| Formula | Space group | Functional | Entropy at 298.15 K [J/(mol K)] |
|---|---|---|---|
| CaLaS2 | P4/mmm | PET-OMAD-S (machine-learned potential) | 124.40 |